With r²SCAN, we obtain for Hf₄CTe₅ [C2/m] a mean imaginary part of the interband dielectric function from 800 to 2500 nm of 13.
Calculations on Y₃PdAl₃Sn₂ [P6̄2m] with r²SCAN yield a mean imaginary part of the interband dielectric function from 800 to 2500 nm of 20.
With r²SCAN, we obtain for CaTi₃Bi₄ [Fmmm] a mean imaginary part of the interband dielectric function from 800 to 2500 nm of 27.
Calculations on ScNiRhPt [Pmmm] with r²SCAN yield a mean imaginary part of the interband dielectric function from 800 to 2500 nm of 33.